Calculated properties

compound	space group	functional	result
Eu2In6Cd	P-3m1	DFT-HSE06	unit cell volume 248.6 Å³; number of formula units Z 1
Ti12Al6C5N	P-31m	rMS-RPBEl	unit cell volume (24 atoms) 333.7 Å³
CsCl-type RuSi	Pm3̄m	optB88-vdW	unit cell volume 25.79 Å³; number of formula units Z 1
Pd₂In₃	P3̄m1	PET-OMat-S (machine-learned potential)	unit cell volume (5 atoms) 104.1 Å³